Task: estimate the r2SCAN+rVV10 result for C14H8CuN8 (space group Cc).
Answer: hole effective mass along the c axis 3.3 m₀ and hole effective mass along b 16 m₀

Task: estimate the r2SCAN+rVV10 result for AuTlCl2 (space group R-3m).
Answer: effective hole mass parallel to the ab plane 4.6 m₀ and hole effective mass along the c axis 0.60 m₀

Task: estimate the r2SCAN+rVV10 result for SnAc2I2 (space group R-3m).
Answer: effective hole mass parallel to the ab plane 1.1 m₀ and hole effective mass along the c axis 14 m₀

Task: estimate the r²SCAN result for AlK2H4F (space group P4/mmm).
Answer: effective hole mass parallel to the ab plane 0.90 m₀ and hole effective mass along the c axis 1.6 m₀

Task: estimate the r2SCAN+rVV10 result for PdTlI2Br6 (space group P1).
Answer: hole eff. mass (13° from ab-plane normal) 0.66 m₀, hole effective mass along a direction 11° from [1−10] 1.5 m₀ and hole effective mass along a direction 10° from [110] 5.5 m₀

Q: What does r²SCAN give for SrBe2P2O8 (space group P2_1/c)?
A: The hole effective mass along a direction 11° from [10−1] is 16 m₀, the hole effective mass along b is 32 m₀ and the hole effective mass along a direction 8° from [101] is 34 m₀.

Task: estimate the r2SCAN+U result for SnCrBiO6 (space group P4_2nm).
Answer: effective hole mass parallel to the ab plane 9.1 m₀ and hole effective mass along the c axis 39 m₀

Task: estimate the r²SCAN result for SrCaSiO4 (space group P21/m).
Answer: hole effective mass along b 1.7 m₀ and m_h* along [101] 3.2 m₀